Computed values

We ran PBE0 on ScGaAlN3 (space group I4mm) (+0.8% uniaxial strain along [001]) and found that its calculated smallest direct gap is 2.756 eV.
When PrBi2O4Cl (space group #123) is calculated with r²SCAN, the bulk modulus is 72 GPa.
We ran r2SCAN+rVV10 on C12H13CdNO6S2 (space group #4) and found that its nearest neighbours (N–H) is 1.02 Å, its nearest neighbours (H–C) is 1.08 Å, its nearest neighbours (C–O) is 1.25 Å, its nearest neighbours (C–C) is 1.39 Å, its nearest neighbours (O–S) is 1.44 Å and its nearest neighbours (C–S) is 1.76 Å.
We ran r2SCAN + SOC on silicon monotelluride (SiTe) (space group #36) (remark: The undoped crystal's own electrons and holes change the coefficient by 10 μV/K or more up to 10¹⁸ per cm³ at 600 K and up to 10¹⁹ at 900 K, and the second set's often at heavier doping and lower temperature too. Those values, of which some even have their sign reversed, hang on the gap, and on giving electrons and holes the same relaxation time. r2SCAN usually makes a gap too narrow. HSE06 gives these bands a gap of 0.91 eV) and found that its undoped conductivity over relaxation time (c, 300 K) is 4.8e-05 ×10¹⁸ per Ω m s, its undoped conductivity over relaxation time (c, 600 K) is 0.056 ×10¹⁸ per Ω m s and its undoped conductivity over relaxation time (c, 900 K) is 0.74 ×10¹⁸ per Ω m s.
We ran r²SCAN on Na2AgInF6 (space group #146) and found that its calculated band gap is 2.58 eV.
When Rb2Ti4H3F21 (space group P-1) is calculated with r²SCAN, the elastic constant (C24) is -2.2 GPa, the elastic constant (C25) is 0.6 GPa, the elastic constant (C26) is 1.1 GPa, the elastic constant (C34) is 0.7 GPa, the elastic constant (C35) is -0.8 GPa and the elastic constant (C36) is 1.9 GPa.
When NbSeO5 (space group #1) is calculated with r2SCAN and r2SCAN+rVV10 (remark: signs depend on the cell's orientation), the ions' part of the Pockels coefficient (r33) is 13.1 pm/V, the ions' part of the Pockels coefficient (r53) is 11.3 pm/V, the ions' part of the Pockels coefficient (r43) is 8.44 pm/V, the ions' part of the Pockels coefficient (r22) is 7.89 pm/V, the ions' part of the Pockels coefficient (r32) is 7.49 pm/V and the ions' part of the Pockels coefficient (r31) is 7.10 pm/V.
When a Zn monovacancy in ordered Hg0.5Zn0.5S (space group #8) (site 2a at 0.75 0 0.24, in the growth that favours it most) is calculated with r2SCAN with HSE06 band edges (remark: further charges may be stable), the formation energy with Fermi level in mid gap is 1.59 eV.
We ran r²SCAN on Cs2Sn(IO3)6 (space group #148) and found that its mean electron mass is 1.40 electron masses.
We ran r2SCAN+rVV10 on paraelectric SbSI (space group Pnma) (at 300 K) and found that its median free path (heat carriers) is 12 nm, its median speed (heat carriers) is 1.5 km/s and its median lifetime (heat carriers) is 8.2 ps.
When Cu2Al2SeS3 (space group C2) is calculated with r²SCAN, the refractive indices for light polarised (along b) is 2.501.
When Ag2TiTe3 (space group C2/m) is calculated with r2SCAN+rVV10, the field gradient Vzz (Ti) is -3.17 ×10²¹ V/m², the field gradient's asymmetry (Ti) is 0.17, the quadrupole coupling size (Ti) is 18.9 MHz and the highest NQR line (Ti) is 4.04 MHz.
We ran r²SCAN on stannite-type Cu2CoSiS4 and found that its net moment is 0.00 μB per atom.
When Ca2LaZn2Ge2 (space group #166) is calculated with r2SCAN+rVV10, the nearest neighbours (Zn–Ge) is 2.43 Å, the nearest neighbours (Ca–Ge) is 3.18 Å and the nearest neighbours (La–Zn) is 3.25 Å.
We ran GW (G₀W₀@r2SCAN) on Cs2TlVSe4 (space group #121) (at 0.5 GPa) and found that its calculated smallest direct gap is 3.194 eV.
When C2H3AuClN (space group P21/m) is calculated with HSE06+D3(BJ), the onset of strong absorption (10 per μm) is 4.721 eV, the reflectance at 589 nm is 9.856 %, the refractive index at 589 nm is 1.915, the extinction coefficient at 589 nm is 0.000, the refractive index at 193 nm is 1.830 and the extinction coefficient at 193 nm is 0.919.
When Sr2Ca2P2O (space group I4/mmm) is calculated with HSE, the calculated least direct gap is 1.88 eV and the calculated band gap with spin-orbit coupling is 1.85 eV.
When the (10-14) surface of ScInTe2 (space group #166) is calculated with r2SCAN+rVV10, the surface energy is 0.41 J/m².
We ran r²SCAN on NbVGe2Sb2 (space group P4mm) and found that its bulk modulus is 128 GPa.
We ran r²SCAN on the (11-21) surface of Mn5Ga3 (space group #193) and found that its work function is 3.99 eV.
We ran r2SCAN+U on BaCo(CO3)2 (space group #2) and found that its hole mass (at 4° from b) is 2.8 m_e, its hole mass (at 2° from the normal to the bc plane) is 5.3 m_e and its hole mass (at 16° from the normal to the ab plane) is 29 m_e.
When Hf3TiAs2P2 (space group P3m1) is calculated with r²SCAN, the wavelength (dip in reflectance) is 400 nm and the reflectance (dip in reflectance) is 41 %.
When Y3Fe2Mg (space group #123) is calculated with r²SCAN (remark: doubtful: it relaxed to a cell whose proportions differ from the given one's by over 8%), the bulk modulus is 51 GPa.
We ran r²SCAN on La4Ni2Hg3 (space group #10) and found that its resistivity times mean free path along worst axis is 24.8 ×10⁻¹⁶ Ω m².
We ran r2SCAN+rVV10 on Nb5N4 (space group #157) and found that its energy of formation is -1.27 eV per atom.
We ran r²SCAN on CaPd8 (space group #139) and found that its field gradient Vzz (Ca) is 0.04 ×10²¹ V/m², its field gradient's asymmetry (Ca) is 0.00, its quadrupole coupling size (Ca) is 0.041 MHz and its highest NQR line (Ca) is 0.009 MHz.
When Ni2TiAl (space group Fm-3m) is calculated with r²SCAN, the rms displacement along one axis at 298 K (Ni) is 0.098 Å, the rms displacement along one axis at 298 K (Ti) is 0.072 Å and the rms displacement along one axis at 298 K (Al) is 0.077 Å.
When SrBiGaTiO6 (space group #6) is calculated with r²SCAN, the density is 6.52 g/cm³, the energy above competing phases is 52 meV/atom and the cohesive energy is 5.39 eV/atom.
When amorphous As23Sb19Ge17Te41 is calculated with r2SCAN with HSE06's shift (remark: a learned potential made the glass), the refractive index at 1550 nm is 4.894.
When Ag2ZnSnTeS3 (space group Cm) is calculated with G0W0 with spin-orbit coupling, the calculated band gap is 0.97 eV.
We ran r2SCAN+rVV10 on YB2(10-11) (P6/mmm) on top of C(0001) (P63/mmc) and found that its work of separation is 0.62 J/m², its shortest distance across is 1.79 Å and its contact potential is -0.94 eV.
When triclinic tetrathiafulvalene (C6H4S4) (at 1.5 GPa) is calculated with LDA (remark: doubtful), the mean electron mass is 3.00 electron masses.